{"formula": "lanthanum thorium nitride La3ThN4", "sg": "Pm-3m", "xc": "PBE", "cell volume V (8 atoms) [Å³]": 145.9}
{"formula": "potassium copper iron oxide K2CuFeO4", "sg": "R-3m", "xc": "r2SCAN+U", "cell volume V (hexagonal axes) [Å³]": 293.5, "number of atoms in the cell": 24}
{"formula": "K3YIr2O9", "sg": "P63/mmc", "xc": "HSE06", "cell volume V [Å³]": 439.8, "number of formula units Z": 2}
{"formula": "rock-salt GaTe", "sg": "Fm-3m", "xc": "HISS", "cell volume V [Å³]": 199.1, "number of formula units Z": 4}
{"formula": "O", "sg": "C2/m", "xc": "LDA", "cell volume V (16 atoms) [Å³]": 171.4}
{"formula": "Co8GeSi7", "sg": "Pm", "xc": "PBE", "cell volume V [Å³]": 189.8, "number of formula units Z": 1, "volume per atom [Å³]": 11.86}
{"formula": "Cd2Si2SbPAs2", "sg": "C2", "xc": "PET-OMat-S+D3(BJ) (machine-learned potential)", "cell volume V (16 atoms) [Å³]": 390.2}
{"formula": "lanthanum tantalum nitride LaTaN3", "sg": "C2/m", "xc": "r2SCAN", "cell volume V [Å³]": 296.6, "number of atoms in the cell": 20}